{"compound": "ilmenite-type ZnGeO3", "space_group": "R-3, #148", "system": "temperature: 300, carriers: electrons, doping: 19", "method": "r²SCAN", "mobility of electrons at 300 K by AMSET along the second-best axis [cm²/(V s)]": 225, "share of polar phonons in the pure crystal's scattering of electrons at 300 K [%]": 95, "rate at which polar phonons scatter electrons in the pure crystal at 300 K [per ps]": 29.0, "mobility with 10¹⁹ electrons per cm³ at 300 K by AMSET [cm²/(V s)]": 168, "conductivity with 10¹⁹ electrons per cm³ at 300 K by AMSET [S/cm]": 268, "peak power factor with electrons at 300 K by AMSET along the best axis [μW/(cm K²)]": 3.3}